DFT results

Sc₂CuGa (P4/mmm, no. 123) | DFT-PBEsol | volume 17.4 Å³/atom
dichromium pentoxide (P2₁2₁2₁, no. 19) | r²SCAN+U | other spins edge below the valence band top 1.06 eV | other spins edge above the conduction band bottom 1.10 eV
CsTlAg2Mn6Te8 (Pmc21) | r²SCAN+rVV10 | bulk modulus 19 GPa
MnAu₅Cu (P4/mmm, no. 123), Cᵢ×, 28-atom cell, from the pure elements | MACE-MPA-0 (machine-learned potential) | formation energy 3.24 eV